With AM05, we obtain for As substituting for S (next to 3 Ba, 1 Ca and 2 Sr) in Ba2SrCaS4 [P2/m] (1 in 16) a calculated widest gap in the density of states around E_F of 1.378 eV and a calculated energy separation between the highest filled and lowest empty states of 0.000 eV.

Calculations on the Arᵢ× defect in trigonal RbMgBiCl₆ [P312, no. 149] (27-atom cell) with HSE06 yield a calculated widest gap in the density of states around E_F of 4.766 eV and a calculated energy separation between the highest filled and lowest empty states of 4.766 eV.

Calculations on the Al_Mn defect in cubic K₂MnH₆ [Fm3̄m, no. 225] (1 in 4) with HSE06 yield a calculated widest gap in the density of states around E_F of 2.282 eV, a calculated energy separation between the highest filled and lowest empty states of 0.559 eV, a total magnetic moment per cell of 10 μB and a maximum site-projected spin moment of 3.248 μB.

With RS-DDH, we obtain for S substituting for F in CsSrF3 [Pm-3m] (1 in 21) (remark: doubtful) a calculated widest gap in the density of states around E_F of 4.603 eV.